With r2SCAN with spin–orbit coupling, we obtain for RbBaPS4 in Pnma a r2SCAN band gap with spin-orbit coupling of 2.56 eV.
With r2SCAN with spin–orbit coupling, we obtain for orthorhombic Cl1 O3 Sr1 V1 in No. 62 a r2SCAN band gap with spin-orbit coupling of 2.32 eV.
With r2SCAN with spin–orbit coupling, we obtain for rhombohedral ordered Rb$_{0.625}$K$_{0.375}$H in No. 166 a r2SCAN band gap with spin-orbit coupling of 3.37 eV.
Calculations on monoclinic F5 H1 Sn1 in No. 15 with r2SCAN with spin–orbit coupling yield a r2SCAN band gap with spin-orbit coupling of 5.06 eV.
With r2SCAN with spin–orbit coupling, we obtain for monoclinic As2 O6 Sr1 in No. 15 a r2SCAN band gap with spin-orbit coupling of 3.69 eV.
With r2SCAN with spin–orbit coupling, we obtain for triclinic C$_{17}$H$_{15}$N$_{3}$S$_{2}$ in No. 2 a r2SCAN band gap with spin-orbit coupling of 3.00 eV.
Calculations on LuCuS2 in Pnma with r2SCAN with spin–orbit coupling yield a r2SCAN band gap with spin-orbit coupling of 1.92 eV.